First-principles data

With r2SCAN meta-GGA, we obtain for Cr5MnSi2 (space group P-4m2) a ρλ along the worst axis of 12.7 ×10⁻¹⁶ Ω m² and a charge-current spin polarization Pj of -19 %.
Calculations on Y₈P₃OS₄ (space group R3̄m, rhombohedral) with r2SCAN meta-GGA yield a ρλ along the worst axis of 24.3 ×10⁻¹⁶ Ω m².
Calculations on ordered MnCo₂Ge₀.₂₅Si₀.₇₅ (space group R3̄m, rhombohedral) with r2SCAN meta-GGA yield a ρλ along the worst axis of 17.2 ×10⁻¹⁶ Ω m² and a charge-current spin polarization Pj of 100 %.
Calculations on Cu₄Pt₃Sc₂ (space group C2/m, monoclinic) with r2SCAN meta-GGA yield a ρλ along the worst axis of 20.2 ×10⁻¹⁶ Ω m².
Calculations on GaMn₂N (space group P6₃/mmc, hexagonal) with r2SCAN meta-GGA yield a ρλ along the worst axis of 26.3 ×10⁻¹⁶ Ω m².
Calculations on Sn₄ZnNi₃Y₂ (space group P4̄m2, tetragonal) with r2SCAN meta-GGA yield a ρλ along the worst axis of 21.7 ×10⁻¹⁶ Ω m².
With r2SCAN meta-GGA, we obtain for RuMg₃Er₂ (space group P4/mmm, tetragonal) a ρλ along the worst axis of 17.0 ×10⁻¹⁶ Ω m².
With r2SCAN meta-GGA, we obtain for PtRhTa₂ (space group P4/mmm, tetragonal) a ρλ along the worst axis of 7.58 ×10⁻¹⁶ Ω m².
With r2SCAN meta-GGA, we obtain for V2RhIr (space group Amm2) a ρλ along the worst axis of 23.9 ×10⁻¹⁶ Ω m².
With r2SCAN meta-GGA, we obtain for AlMoSi (space group P3₂12, trigonal) a ρλ along the worst axis of 24.3 ×10⁻¹⁶ Ω m².
With r2SCAN meta-GGA, we obtain for In₃AuRh₂Mg₃ (space group P6̄2m, hexagonal) a ρλ along the worst axis of 18.0 ×10⁻¹⁶ Ω m².
Calculations on Ir₃RuCo (space group C2/m, monoclinic) with r2SCAN meta-GGA yield a ρλ along the worst axis of 11.0 ×10⁻¹⁶ Ω m² and a charge-current spin polarization Pj of -22 %.
Calculations on ordered Ti₂In₀.₅Ga₀.₅C (space group P6̄m2, hexagonal) with r2SCAN meta-GGA yield a ρλ along the worst axis of 73.6 ×10⁻¹⁶ Ω m².
With r2SCAN meta-GGA, we obtain for Ag₄Ca₃Si₂ (space group C2/m, monoclinic) a ρλ along the worst axis of 38.2 ×10⁻¹⁶ Ω m².
Calculations on InAg₄P₁₀ (space group R3m, rhombohedral) with r2SCAN meta-GGA yield a ρλ along the worst axis of 68.5 ×10⁻¹⁶ Ω m².
Calculations on Nb₄C₃N (space group P2/c, monoclinic) with r2SCAN meta-GGA yield a ρλ along the worst axis of 14.6 ×10⁻¹⁶ Ω m².